Simulation summary

GaAl4Sb5 (Imm2), temperature: 300
functional: HSE
lattice thermal cond. κ_latt ∥ c (T = 300 K, HSE06, Boltzmann eq.): 38.40 W/m-K

beta-B2O3 (Cmc21), temperature: 300
functional: HSE
lattice thermal cond. κ_latt ∥ c (T = 300 K, HSE06, Boltzmann eq.): 125.67 W/m-K
observed: B2O3 (amorphous): thermal conductivity 0.58 W/(m K) (300 K)